| Crystal | Space group | Method | Formation energy [eV/atom] | experiment |
|---|---|---|---|---|
| gamma-GeSe | P6_3mc | r2SCAN+rVV10 | -0.24 | GeSe (Pnma): formation enthalpy = -50.3 kJ/mol (298.15 K) |
| Cd2Hg2Np | R-3m | DFT-r2SCAN | -0.18 | - |
| Br3KV | Pnma | r2SCAN+rVV10 | -1.57 | - |
| KNiH3 | Pm-3m | r2SCAN+rVV10 | -0.13 | - |
| Ag2CdGeS3Se | Pmn2_1 | DFT-r2SCAN | -0.42 | - |
| Br6MoY | P321 | r2SCAN+D4 | -1.42 | - |
| B2NP | R3m | DFT-PBE | -0.26 | - |
| Cs3CoCl5 | I4/mcm | r2SCAN+U | -1.92 | - |
| CaBi3O4Te2 | Amm2 | DFT-r2SCAN | -1.35 | - |
| LiBe2PbGe | P4/nmm | DFT-PBE | 0.19 | - |
| Cs2NiO2 | I4/mmm | r2SCAN+rVV10 | -1.34 | - |
| ScAl6 | Cmmm | DFT-r2SCAN | -0.25 | - |
| Mo2ReSiC | Cmcm | DFT-r2SCAN | -0.11 | - |
| RbSnTe4Tl3 | P-43n | r2SCAN+rVV10 | -0.45 | - |
| B2BaO6Si | P2_1/c | DFT-r2SCAN | -2.96 | - |
| BeCa2La2N4 | I4/mmm | DFT-r2SCAN | -1.29 | - |
| ordered In0.5Al1.5O3 | Cm | DFT-PBE | -2.56 | - |
| CdCu2GeO4 | C222 | DFT-HSE06 | -1.08 | - |
| MgOSZn | P6_3mc | r2SCANh | -1.74 | - |
| Ge2SiV5 | I4/mcm | DFT-r2SCAN | -0.51 | - |
| InLiS2 | Pmc2_1 | DFT-PBEsol | -0.94 | - |
| LiLuRh2 | Fm-3m | DFT-PBEsol | -0.48 | - |
| CHfMoO | P3m1 | PW91 | -1.03 | - |
| K2P2Re | Ibam | r2SCAN+rVV10 | -0.48 | - |